compound; symmetry; case; functional; remark; result
La2In; P63/mmc; (10-10) surface; PBEsol; -; surface energy 0.90 J/m²
LaMn₆Ge₆; Amm2, no. 38; -; r²SCAN; -; formation energy -0.24 eV per atom
MoPt₂; I4/mmm, no. 139; -; r²SCAN; -; states at the Fermi level 0.65 per eV per atom
CaIrSn; P4/nmm; at 3 GPa; PET-OMAD-S (machine-learned potential); -; lowest optical phonon at the zone centre (negative if imaginary) 86.92 cm⁻¹
InGaZnO₄ (IGZO); P2/m, no. 10; pair made of a Zn-on-Ga antisite defect and a Ga-on-Zn antisite defect, compositionally ordered alloy; HSE06; -; "binding energy (positive if they attract) (Fermi level at the valence band's top) 0.05 eV; binding energy (positive if they attract) (Fermi level at mid-gap) 0.52 eV; binding energy (positive if they attract) (Fermi level at the conduction band's bottom) 0.52 eV; binding energy (positive if they attract) (between neutral defects) 2.89 eV"
LaGa2Sn; P4/mmm; -; r²SCAN; -; "width of hyperbolic range 0.00 eV; mean interband ε2 from 800 to 2500 nm 42"
Ni₅IrPt₆; Immm, no. 71; -; r²SCAN; -; site moments (Ir) 0.65 μB
InTiS₂; P6₃/mmc, no. 194; (0001)-oriented surface; r²SCAN; -; work function 3.62 eV
Co₃IrGe₄; Pm, no. 6; -; PBEsol; -; formation energy -0.29 eV per atom
HgZn₂Se₃; Cc, no. 9; interstitial Se, in the growth limit that most favours this defect; r2SCAN+rVV10 with HSE06 band edges; -; formation energy with Fermi level in mid gap 2.08 eV
C2H6NO4RbS2; P21/c; -; r2SCAN+rVV10 shifted to the HSE06 gap; -; "onset of direct absorption at 1 per μm 7.78 eV; calculated onset above band gap 0.67 eV; onset of direct absorption at 10 per μm 8.43 eV; direct absorption at 589 nm 0.00 per μm; efficiency of an ideal solar cell 0.5 μm thick by direct absorption 0.0 %"
Mg₃PBrI₂; Pm, no. 6; -; r²SCAN; -; mean distance from the Mg site to its first shell of neighbours 2.635 Å
Li₂Sn₃S₄; R3̄m, no. 166; -; r2SCAN+rVV10; -; magnetic moment 0.00 μB per atom
monoclinic hafnium oxide; P2₁/c, no. 14; pair made of a missing O atom and substitutional N on the O site; r²SCAN; at or just beyond a band edge in HSE06; transition level above valence band (-2/-3) 4.95 eV
Ti₃RuO₈; Immm, no. 71; -; r²SCAN; -; "log moment slope with log volume 0.29; hydrostatic bulk modulus 241 GPa"
HgO; P3221; -1% uniaxial strain along [11-20]; rev-vdW-DF2; doubtful; hole mass (harmonic mean over directions) 1.611 m_e